Compound	Space group	System	Functional	Density of states within about 0.4 eV of the Fermi energy [states/eV per atom]
MgTaRu<sub>2</sub>	Fm-3m, #225	Hf-on-Ta substitution, 25% Hf doping	MN12-SX	0.532